Q: What does HSE06 + spin-orbit coupling give for valence-band holes in K2NiF4-type Sr2HfO4?
A: The Seebeck coefficient at 300 K and a carrier concentration of 1e+18 cm⁻³ is 639 μV K⁻¹, the Seebeck coefficient at 300 K and a carrier concentration of 1e+19 cm⁻³ is 441 μV K⁻¹, the Seebeck coefficient at 300 K and a carrier concentration of 1e+20 cm⁻³ is 249 μV K⁻¹ and the Seebeck coefficient at 300 K and a carrier concentration of 1e+21 cm⁻³ is 100 μV K⁻¹.

Q: What does r2SCAN give for Ce3SnO8 (space group Pm-3m)?
A: The me* is 0.45 m0.

Task: estimate the HSE06 + spin-orbit coupling result for Al0.875Ga0.125P0.1875Sb0.8125/In0.1875Al0.8125Sb on Al0.8125Ga0.1875Sb(110).
Answer: electron barrier from Al0.875Ga0.125P0.1875Sb0.8125 into In0.1875Al0.8125Sb 0.187 eV, hole barrier from Al0.875Ga0.125P0.1875Sb0.8125 into In0.1875Al0.8125Sb -0.157 eV, calculated energy gap of Al0.875Ga0.125P0.1875Sb0.8125 1.30 eV and calculated energy gap of In0.1875Al0.8125Sb 1.33 eV

Task: estimate the HSE06 result for Zr-site Ge next to an O interstitial in m-ZrO2.
Answer: complex binding energy (Ge(Zr) (q = 0) + O(i) (q = +2) → (Ge(Zr)–O(i)) (q = +2), positive if bound) 0.55 eV, complex binding energy (Ge(Zr) (q = 0) + O(i) (q = +1) → (Ge(Zr)–O(i)) (q = +1), positive if bound) 0.66 eV, complex binding energy (Ge(Zr) (q = 0) + O(i) (q = 0) → (Ge(Zr)–O(i)) (q = 0), positive if bound) 0.48 eV, complex binding energy (Ge(Zr) (q = 0) + O(i) (q = -2) → (Ge(Zr)–O(i)) (q = -2), positive if bound) 0.39 eV and complex binding energy (Ge(Zr) (q = -2) + O(i) (q = -2) → (Ge(Zr)–O(i)) (q = -4), positive if bound) -0.18 eV

Task: estimate the HSE06 result for Zr4SnS8 (space group R-3m).
Answer: density of states within about 0.4 eV of the Fermi energy 0.316 states/eV per atom

Task: estimate the r2SCAN result for La2Ni7Al12 (space group P-6).
Answer: B0 119 GPa

Q: What does r2SCAN give for La2O2ClI (space group P4mm)?
A: The min. optical phonon freq. at Γ (imag. as negative) is 70.79 cm⁻¹, the orientation-averaged phonon thermal conductivity at 300 K is 3.947 W/(m·K), the basal-plane (⊥ c) lattice thermal conductivity at T = 300 K is 5.441 W/(m·K), the c-axis κ_lat at 300 K is 0.957 W/(m·K) and the κl,avg (300 K, no isotope scattering) is 3.959 W/(m·K).

Q: What does SCAN give for NiAu2 (space group Cmmm) (Cmmm order)?
A: The energy per atom referenced to the I4/mmm atomic arrangement is 40.30 meV/atom.

Q: What does HSE06 give for Si vacancy in Ca2SiB2O7 (space group P-421m) (remark: further charges may be stable)?
A: The (0/−1) charge transition level above the VBM is 2.30 eV and the (0/−1) charge transition level below the CBM is 5.43 eV.

Task: estimate the r2SCAN result for ScHf2TiP4 (space group P2/m).
Answer: maximum ρλ over the transport axes 33.1 ×10⁻¹⁶ Ω m²

Q: What does r²SCAN+rVV10 with HSE06 band edges give for Pm-3m YbPd(111) on P63mc CdSe(10-10) (remark: this method failed a lab check: a barrier's change between two metals on one substrate)?
A: The n-type Schottky barrier is -0.02 eV and the p-type Schottky barrier is 1.48 eV.

Task: estimate the r2SCAN result for Rh4Ir5Pt (space group C2/m).
Answer: formation energy from the elements -0.02 eV/atom